monoclinic InSbSeTe2 (#5) by PBEsol -> unit cell volume 609.6 Å³, number of formula units Z 4
rhombohedral HgIrF6 (#148) by HSE06 -> unit cell volume (hexagonal axes, 24 atoms) 369.0 Å³, volume per atom 15.38 Å³
monoclinic In7AlN6Sb2 (#6) by r2SCAN -> unit cell volume 311.1 Å³, number of formula units Z 1
tetragonal copper(I) perrhenate (#110) by PBE0 -> unit cell volume 1530 Å³, number of atoms in the cell 96
LuGa2AlO6 (Cm) by PBE -> unit cell volume 233.5 Å³, number of formula units Z 2
hexagonal TaAu5 (#189) by EAM (force field) -> unit cell volume 105.0 Å³, number of formula units Z 1
K2SeBr6 (Fm-3m) by r2SCAN -> unit cell volume 1155 Å³, number of formula units Z 4
orthorhombic BaPbTi2O6 (#38) by SevenNet-l3i5 (machine-learned potential) (remark: doubtful: it relaxed to a cell whose proportions differ from the given one's by over 8%) -> unit cell volume (20 atoms) 282.5 Å³